At the HSE06@PBE level, zinc-blende CdTe (+2% isotropic strain within the (001) plane) shows a calculated smallest valence-to-conduction band gap at the same k-point of 1.313 eV. As measured, unstrained CdTe (cubic, F-43m) has a band gap of 1.45 eV.
According to PBE, tetragonal K2SnBr6 (P4/mnc) has a calculated smallest valence-to-conduction band gap at the same k-point of 1.573 eV.